Calculated properties

Na₃Mn₂BiO₆ (space group C2)
functional: EV93
remark: doubtful
hole mass (harmonic mean over directions): 1.959 m_e

Ga5P3As2 (space group C2), -3% biaxial strain in the (010) plane
functional: GGA-PBEsol
hole mass (harmonic mean over directions): 0.171 m_e
energy relative to the unstrained cell: 16.93 meV/atom
mean in-plane stress, positive in tension: -4.343 GPa